Computed values

At the r²SCAN+D4+SOC level, CdAt2 [P42/nmc] shows an electron effective mass of 0.13 m0.

According to r²SCAN+U, triclinic Co2MnTi3(PO4)6 [P1] has an electron effective mass of 34.00 m0.

According to r²SCAN+U, monoclinic CaFeSiO5 [C2/c] has an electron effective mass of 1.70 m0.

According to rVV10, triclinic C12H10Cl2CdN2O4 [P-1] has an electron effective mass of 5.72 m0.

According to rVV10, triclinic C28H30O2S2 [P-1] (at 4 GPa) (remark: doubtful: the cell isn't fully relaxed) has an electron effective mass of 1.07 m0.

At the r²SCAN level, Si3C4 [C2/m] shows an electron effective mass of 0.40 m0.

At the r²SCAN level, rhombohedral Ca2OsBiO6 [R-3] shows an electron effective mass of 0.43 m0.

At the r²SCAN+rVV10 level, Y2Te3 [C2/c] shows an electron effective mass of 0.33 m0.

At the GGA-PBEsol level, orthorhombic BeHg2ZnTe4 [Pmm2] shows an electron effective mass of 0.05 m0.

According to r²SCAN, orthorhombic Mg2AlTaN4 [Pmn2_1] has an electron effective mass of 1.10 m0.

At the r²SCAN+rVV10 level, Li2NpTe3 [C2/m] shows an electron effective mass of 6.10 m0.

According to r²SCAN, monoclinic Ag3AlS3 [P2_1/c] has an electron effective mass of 0.25 m0.